Calculated properties

Within r2SCAN+rVV10 with HSE06 band edges, HgCdO2(11-1) on AlGaAs2(100) [zincblende (110)] is found to have a valence band offset Ev(film) − Ev(substrate) of -1.55 eV and a conduction band offset Ec(film) − Ec(substrate) of -1.45 eV.
CdHg4SeTe4 in #160 was studied in SevenNet-l3i5 (machine-learned potential), where its lowest Γ-point phonon frequency excluding acoustic modes (imaginary reported as negative) equals 15.99 cm⁻¹.